DFT results

| crystal | symmetry | functional | result |
|---|---|---|---|
| La₃RuPd | P-1, triclinic | r2SCAN | hull distance 52 meV/atom; E_coh 4.91 eV atom⁻¹; density of states at the Fermi energy 0.78 per eV per atom; γ_bare 9.20 mJ/(mol K²); ρ 7.25 g/cm³ |
| Sr₅Zn₂Ga₅ | C2/m, monoclinic | r2SCAN | hull distance 112 meV/atom; E_coh 2.53 eV atom⁻¹; density of states at the Fermi energy 0.62 per eV per atom; γ_bare 17.4 mJ/(mol K²); ρ 4.50 g/cm³ |
| La₄Ga₂N | C2/m, monoclinic | r2SCAN | hull distance 59 meV/atom; E_coh 4.56 eV atom⁻¹; density of states at the Fermi energy 0.67 per eV per atom; γ_bare 11.06 mJ/(mol K²); ρ 6.32 g/cm³ |
| Sc₅Cu₄Al | P4/mmm, tetragonal | r2SCAN | hull distance 6 meV/atom; E_coh 4.24 eV atom⁻¹; density of states at the Fermi energy 0.67 per eV per atom; γ_bare 15.8 mJ/(mol K²); ρ 4.81 g/cm³ |
| BaW₂P₂ | I4/mmm, tetragonal | r2SCAN | hull distance 79 meV/atom; E_coh 5.55 eV atom⁻¹; density of states at the Fermi energy 0.43 per eV per atom; γ_bare 5.00 mJ/(mol K²); ρ 9.00 g/cm³; SOC-corrected formation energy -0.595 eV atom⁻¹ |
| LaPd₄Se₂ | P4₂/mnm, tetragonal | r2SCAN | hull distance 71 meV/atom; E_coh 4.46 eV atom⁻¹; density of states at the Fermi energy 0.51 per eV per atom; γ_bare 8.40 mJ/(mol K²); ρ 9.37 g/cm³ |
| CsTa₄S₈ | R-3m, rhombohedral | r2SCAN+rVV10 | hull distance 92 meV/atom; E_coh 5.78 eV atom⁻¹; density of states at the Fermi energy 0.58 per eV per atom; γ_bare 17.8 mJ/(mol K²); ρ 5.35 g/cm³; SOC-corrected formation energy -1.251 eV atom⁻¹ |
| Pu₂AsON | P3m1, trigonal | r2SCAN | hull distance 0.0 meV/atom; E_coh 5.45 eV atom⁻¹; density of states at the Fermi energy 0.38 per eV per atom; γ_bare 4.45 mJ/(mol K²); ρ 11.21 g/cm³; SOC-corrected formation energy -2.092 eV atom⁻¹ |
| Ni2GaSi3 | C2221 | r2SCAN | hull distance 59 meV/atom; E_coh 4.68 eV atom⁻¹; density of states at the Fermi energy 0.15 per eV per atom; γ_bare 2.10 mJ/(mol K²); ρ 5.78 g/cm³ |
| Sr₂HgBiP | P2₁/m, monoclinic | r2SCAN+rVV10 | hull distance 16 meV/atom; E_coh 3.06 eV atom⁻¹; density of states at the Fermi energy 0.002 per eV per atom; γ_bare 0.020 mJ/(mol K²); ρ 6.34 g/cm³; SOC-corrected formation energy -0.927 eV atom⁻¹ |
| Sc4Zr3TaN8 | R-3m | r2SCAN | hull distance 49 meV/atom; E_coh 6.96 eV atom⁻¹; density of states at the Fermi energy 0.26 per eV per atom; γ_bare 9.9 mJ/(mol K²); ρ 6.75 g/cm³; SOC-corrected formation energy -1.996 eV atom⁻¹ |
| Sr₃Pd₂Al₄ | C2/m, monoclinic | r2SCAN | hull distance 76 meV/atom; E_coh 3.62 eV atom⁻¹; density of states at the Fermi energy 0.55 per eV per atom; γ_bare 11.70 mJ/(mol K²); ρ 4.22 g/cm³ |
| Ti₆ZnSn | Pm-3, cubic | r2SCAN | hull distance 35 meV/atom; E_coh 4.31 eV atom⁻¹; density of states at the Fermi energy 1.06 per eV per atom; γ_bare 20.00 mJ/(mol K²); ρ 5.73 g/cm³; SOC-corrected formation energy -0.205 eV atom⁻¹ |
| FeTaSe₃ | Cmc2₁, orthorhombic | r2SCAN+rVV10 | hull distance 41 meV/atom; E_coh 4.95 eV atom⁻¹; density of states at the Fermi energy 0.15 per eV per atom; γ_bare 1.70 mJ/(mol K²); ρ 7.25 g/cm³; SOC-corrected formation energy -0.673 eV atom⁻¹ |
| MgPt₈ | I4/mmm, tetragonal | r2SCAN | hull distance 16 meV/atom; E_coh 5.53 eV atom⁻¹; density of states at the Fermi energy 0.91 per eV per atom; γ_bare 19.17 mJ/(mol K²); ρ 19.23 g/cm³; SOC-corrected formation energy -0.279 eV atom⁻¹ |
| CaLaAuSi3 | Fmmm | r2SCAN | hull distance 0.0 meV/atom; E_coh 4.71 eV atom⁻¹; density of states at the Fermi energy 0.38 per eV per atom; γ_bare 5.40 mJ/(mol K²); ρ 5.83 g/cm³; SOC-corrected formation energy -0.816 eV atom⁻¹ |
| Pt₉Cu₃B₅ | P-62m, hexagonal | r2SCAN | hull distance 10 meV/atom; E_coh 5.76 eV atom⁻¹; density of states at the Fermi energy 0.20 per eV per atom; γ_bare 8.0 mJ/(mol K²); ρ 15.89 g/cm³; SOC-corrected formation energy -0.220 eV atom⁻¹ |
| BaNiCuZn | R3m, rhombohedral | r2SCAN | hull distance 10 meV/atom; E_coh 3.15 eV atom⁻¹; density of states at the Fermi energy 0.51 per eV per atom; γ_bare 4.76 mJ/(mol K²); ρ 6.31 g/cm³ |
| Y₃Zr | P-6m2, hexagonal | r2SCAN | hull distance 78 meV/atom; E_coh 4.44 eV atom⁻¹; density of states at the Fermi energy 0.77 per eV per atom; γ_bare 7.24 mJ/(mol K²); ρ 4.86 g/cm³ |
| MnVS₃ | P2₁/m, monoclinic | r2SCAN | hull distance 39 meV/atom; E_coh 4.39 eV atom⁻¹; density of states at the Fermi energy 0.34 per eV per atom; γ_bare 3.95 mJ/(mol K²); ρ 3.82 g/cm³ |
| NiRh₂Ir₂ | Immm, orthorhombic | r2SCAN | hull distance 32 meV/atom; E_coh 5.95 eV atom⁻¹; density of states at the Fermi energy 1.16 per eV per atom; γ_bare 13.65 mJ/(mol K²); ρ 16.17 g/cm³; SOC-corrected formation energy -0.007 eV atom⁻¹ |
| Ti₂OF₅ | I4/mmm, tetragonal | r2SCAN | hull distance 2 meV/atom; E_coh 5.68 eV atom⁻¹; density of states at the Fermi energy 0.34 per eV per atom; γ_bare 6.32 mJ/(mol K²); ρ 2.98 g/cm³ |
| ScMnGa₅ | P4/mmm, tetragonal | r2SCAN | hull distance 14 meV/atom; E_coh 3.42 eV atom⁻¹; density of states at the Fermi energy 0.35 per eV per atom; γ_bare 5.81 mJ/(mol K²); ρ 6.34 g/cm³ |
| PdSbTe | P2₁/c, monoclinic | r2SCAN+rVV10 | hull distance 22 meV/atom; E_coh 3.61 eV atom⁻¹; density of states at the Fermi energy 0.47 per eV per atom; γ_bare 3.30 mJ/(mol K²); ρ 7.98 g/cm³; SOC-corrected formation energy -0.356 eV atom⁻¹ |
| HfFe3Co8Ga4 | R-3m | r2SCAN | hull distance 34 meV/atom; E_coh 4.62 eV atom⁻¹; density of states at the Fermi energy 0.41 per eV per atom; γ_bare 15.4 mJ/(mol K²); ρ 9.53 g/cm³; SOC-corrected formation energy -0.271 eV atom⁻¹ |
| Ir2NbSi | Cmcm | r2SCAN | hull distance 67 meV/atom; E_coh 7.09 eV atom⁻¹; density of states at the Fermi energy 0.40 per eV per atom; γ_bare 3.80 mJ/(mol K²); ρ 14.21 g/cm³; SOC-corrected formation energy -0.736 eV atom⁻¹ |
| La₃CoNi | C2/m, monoclinic | r2SCAN | hull distance 71 meV/atom; E_coh 4.32 eV atom⁻¹; density of states at the Fermi energy 0.84 per eV per atom; γ_bare 9.90 mJ/(mol K²); ρ 6.93 g/cm³ |
| YU₃P₄ | Cmmm, orthorhombic | r2SCAN | hull distance 13 meV/atom; E_coh 5.73 eV atom⁻¹; density of states at the Fermi energy 0.67 per eV per atom; γ_bare 12.56 mJ/(mol K²); ρ 8.33 g/cm³; SOC-corrected formation energy -1.480 eV atom⁻¹ |
| Th4GeSe2S | P2/m | r2SCAN+rVV10 | hull distance 8 meV/atom; E_coh 6.40 eV atom⁻¹; density of states at the Fermi energy 0.65 per eV per atom; γ_bare 12.32 mJ/(mol K²); ρ 9.54 g/cm³; SOC-corrected formation energy -1.647 eV atom⁻¹ |
| Fe2PtAl | F-43m | r2SCAN | hull distance 75 meV/atom; E_coh 5.13 eV atom⁻¹; density of states at the Fermi energy 0.47 per eV per atom; γ_bare 4.40 mJ/(mol K²); ρ 10.59 g/cm³; SOC-corrected formation energy -0.474 eV atom⁻¹ |
| Y2CoNi3Ga4 | P-4m2 | r2SCAN | hull distance 44 meV/atom; E_coh 4.38 eV atom⁻¹; density of states at the Fermi energy 0.61 per eV per atom; γ_bare 14.3 mJ/(mol K²); ρ 7.16 g/cm³ |
| Ba5Au5Zn2 | C2/m | r2SCAN | hull distance 42 meV/atom; E_coh 3.17 eV atom⁻¹; density of states at the Fermi energy 0.70 per eV per atom; γ_bare 19.7 mJ/(mol K²); ρ 8.05 g/cm³; SOC-corrected formation energy -0.645 eV atom⁻¹ |